hexagonal NbWMo2Co12 in P-6m2, #187 was studied in PBEsol, where its volume of the conventional unit cell equals 178.8 Å³, its number of atoms in the cell equals 16 and its volume per atom equals 11.17 Å³.
Within r2SCAN, orthorhombic CaNi2Al in Pmmn, #59 is found to have a unit cell volume (Z = 2) of 143.1 Å³ and a volume per atom of 17.89 Å³.
Within optB88-vdW, AgSbTi2O6 in R3 is found to have a unit cell volume (hexagonal axes) of 398.0 Å³ and a number of atoms in the cell of 30.
Within PBE, perovskite KZnF3 in Pm-3m is found to have a unit-cell volume (5 atoms) of 69.39 Å³.